{"formula": "triclinic Na2AgCaF6", "sg": "P1", "xc": "r2SCAN shifted to the HSE06 gap", "refractive index extrapolated to infinite wavelength": 1.48, "optical dielectric constant": 2.18, "index of refraction n for 589 nm light": 1.50, "static electronic birefringence": 0.103, "589 nm birefringence": 0.122, "Abbe no.": 27}
{"formula": "tetragonal Sr2AcCoO5", "sg": "I4/mcm", "xc": "r2SCAN+U shifted to the HSE06 gap", "refractive index extrapolated to infinite wavelength": 2.01, "optical dielectric constant": 4.02, "index of refraction n for 589 nm light": 2.07, "static electronic birefringence": 0.014, "589 nm birefringence": 0.010, "threshold energy for direct absorption of 1 per micrometer [eV]": 3.26}
{"formula": "orthorhombic Ba2ZnAs2", "sg": "Ibam", "xc": "r2SCAN+rVV10 shifted to the HSE06 gap", "refractive index extrapolated to infinite wavelength": 3.03, "optical dielectric constant": 9.16, "index of refraction n for 589 nm light": 3.72, "static electronic birefringence": 0.215, "589 nm birefringence": 0.323, "threshold energy for direct absorption of 1 per micrometer [eV]": 1.40}
{"formula": "monoclinic RbSnBrCl2", "sg": "P21/m", "xc": "r2SCAN+rVV10 shifted to the HSE06 gap", "refractive index extrapolated to infinite wavelength": 1.94, "optical dielectric constant": 3.75, "index of refraction n for 589 nm light": 2.03, "static electronic birefringence": 0.265, "589 nm birefringence": 0.369, "Abbe no.": 12}
{"formula": "Pd2PuO6", "sg": "P-31m", "xc": "r2SCAN shifted to the HSE06 gap", "refractive index extrapolated to infinite wavelength": 2.79, "optical dielectric constant": 7.77, "index of refraction n for 589 nm light": 3.07, "static electronic birefringence": 0.010, "589 nm birefringence": 0.036, "Abbe no.": 6.4}
{"formula": "YSc3(BO3)4", "sg": "R32", "xc": "r2SCAN shifted to the HSE06 gap", "refractive index extrapolated to infinite wavelength": 1.78, "optical dielectric constant": 3.18, "index of refraction n for 589 nm light": 1.81, "static electronic birefringence": 0.057, "589 nm birefringence": 0.060, "Abbe no.": 55}
{"formula": "monoclinic CuPd2F6", "sg": "C2/c", "xc": "r2SCAN+rVV10 shifted to the HSE06 gap", "refractive index extrapolated to infinite wavelength": 1.89, "optical dielectric constant": 3.58, "index of refraction n for 589 nm light": 2.01, "static electronic birefringence": 0.186, "589 nm birefringence": 0.193, "Abbe no.": 6.7}
{"formula": "orthorhombic CsSr2PuO5", "sg": "Immm", "xc": "r2SCAN shifted to the HSE06 gap", "refractive index extrapolated to infinite wavelength": 1.90, "optical dielectric constant": 3.63, "index of refraction n for 589 nm light": 1.94, "static electronic birefringence": 0.102, "589 nm birefringence": 0.110, "Abbe no.": 30}
{"formula": "B2 CsAu", "xc": "r2SCAN shifted to the HSE06 gap", "refractive index extrapolated to infinite wavelength": 2.44, "optical dielectric constant": 5.95, "index of refraction n for 589 nm light": 2.96, "threshold energy for direct absorption of 1 per micrometer [eV]": 1.84, "calculated onset energy in excess of the band gap Eg [eV]": 0.67, "threshold energy for direct absorption of 10 per micrometer [eV]": 2.29}
{"formula": "monoclinic Pb2Cl3F", "sg": "C2/m", "xc": "r2SCAN+rVV10 shifted to the HSE06 gap", "refractive index extrapolated to infinite wavelength": 1.99, "optical dielectric constant": 3.96, "index of refraction n for 589 nm light": 2.05, "static electronic birefringence": 0.022, "589 nm birefringence": 0.022, "Abbe no.": 24}
{"formula": "triclinic V4O3F9", "sg": "P1", "xc": "r2SCAN+U shifted to the HSE06 gap", "refractive index extrapolated to infinite wavelength": 1.92, "optical dielectric constant": 3.69, "index of refraction n for 589 nm light": 2.07, "static electronic birefringence": 0.300, "589 nm birefringence": 0.435, "threshold energy for direct absorption of 1 per micrometer [eV]": 2.79}
{"formula": "orthorhombic AsSe", "sg": "P212121", "experiment": "AsSe (amorphous): refractive index 2.7 (film, at 1240 nm, annealed at 150 C, transmission interference fringes)", "xc": "r2SCAN+rVV10 shifted to the HSE06 gap", "refractive index extrapolated to infinite wavelength": 3.11, "optical dielectric constant": 9.65, "index of refraction n for 589 nm light": 3.87, "static electronic birefringence": 0.295, "589 nm birefringence": 0.918, "threshold energy for direct absorption of 1 per micrometer [eV]": 1.76}
{"formula": "monoclinic KCuOsCl6", "sg": "C2", "xc": "r2SCAN+rVV10 shifted to the HSE06 gap", "refractive index extrapolated to infinite wavelength": 2.60, "optical dielectric constant": 6.74, "static electronic birefringence": 1.280, "589 nm birefringence": 1.683, "threshold energy for direct absorption of 1 per micrometer [eV]": 1.07}
{"formula": "C4H12Cl4FeP", "sg": "P63mc", "xc": "r2SCAN+rVV10 shifted to the HSE06 gap", "refractive index extrapolated to infinite wavelength": 1.64, "optical dielectric constant": 2.70, "index of refraction n for 589 nm light": 1.67, "static electronic birefringence": 0.003, "589 nm birefringence": 0.004, "Abbe no.": 27}
{"formula": "rhombohedral K2SrBe2F8", "sg": "R-3m", "xc": "r2SCAN shifted to the HSE06 gap", "refractive index extrapolated to infinite wavelength": 1.42, "optical dielectric constant": 2.00, "index of refraction n for 589 nm light": 1.42, "static electronic birefringence": 0.008, "589 nm birefringence": 0.008, "Abbe no.": 130}
{"formula": "KTlBa2F8", "sg": "P2/m", "xc": "r2SCAN shifted to the HSE06 gap", "refractive index extrapolated to infinite wavelength": 1.53, "optical dielectric constant": 2.33, "index of refraction n for 589 nm light": 1.54, "static electronic birefringence": 0.030, "589 nm birefringence": 0.031, "Abbe no.": 56}
{"formula": "marcasite-type RuP2", "sg": "Pnnm", "xc": "r2SCAN shifted to the HSE06 gap", "refractive index extrapolated to infinite wavelength": 3.90, "optical dielectric constant": 15.2, "index of refraction n for 589 nm light": 4.72, "static electronic birefringence": 0.371, "589 nm birefringence": 0.804, "threshold energy for direct absorption of 1 per micrometer [eV]": 1.79}
{"formula": "tetragonal K2VO(P2O7)", "sg": "P4bm", "xc": "r2SCAN+U shifted to the HSE06 gap", "refractive index extrapolated to infinite wavelength": 1.61, "optical dielectric constant": 2.61, "index of refraction n for 589 nm light": 1.63, "static electronic birefringence": 0.095, "589 nm birefringence": 0.099, "Abbe no.": 59}
{"formula": "monoclinic Ni(NH3)2C2O4", "sg": "C2/c", "xc": "r2SCAN+U+rVV10 shifted to the HSE06 gap", "refractive index extrapolated to infinite wavelength": 1.57, "optical dielectric constant": 2.46, "index of refraction n for 589 nm light": 1.59, "static electronic birefringence": 0.120, "589 nm birefringence": 0.130, "Abbe no.": 44}
{"formula": "orthorhombic C2H6Se2", "sg": "Fdd2", "xc": "r2SCAN+rVV10 shifted to the HSE06 gap", "refractive index extrapolated to infinite wavelength": 1.92, "optical dielectric constant": 3.68, "index of refraction n for 589 nm light": 2.00, "static electronic birefringence": 0.386, "589 nm birefringence": 0.499, "Abbe no.": 13}
{"formula": "K5FeO4", "sg": "Pbca", "xc": "r2SCAN+U shifted to the HSE06 gap", "refractive index extrapolated to infinite wavelength": 1.70, "optical dielectric constant": 2.90, "index of refraction n for 589 nm light": 1.75, "static electronic birefringence": 0.014, "589 nm birefringence": 0.016, "Abbe no.": 20}
{"formula": "monoclinic FrLuF4", "sg": "C2/c", "xc": "r2SCAN shifted to the HSE06 gap", "refractive index extrapolated to infinite wavelength": 1.47, "optical dielectric constant": 2.17, "index of refraction n for 589 nm light": 1.48, "static electronic birefringence": 0.021, "589 nm birefringence": 0.022, "Abbe no.": 89}
{"formula": "rhombohedral FrRbAt2", "sg": "R-3m", "xc": "r2SCAN shifted to the HSE06 gap + spin-orbit coupling", "refractive index extrapolated to infinite wavelength": 1.80, "optical dielectric constant": 3.23, "index of refraction n for 589 nm light": 1.88, "static electronic birefringence": 0.006, "589 nm birefringence": 0.009, "Abbe no.": 12}
{"formula": "triclinic C18H20N8NiO2", "sg": "P-1", "xc": "r2SCAN+rVV10 shifted to the HSE06 gap", "refractive index extrapolated to infinite wavelength": 1.73, "optical dielectric constant": 3.00, "index of refraction n for 589 nm light": 1.76, "static electronic birefringence": 0.241, "589 nm birefringence": 0.264, "Abbe no.": 32}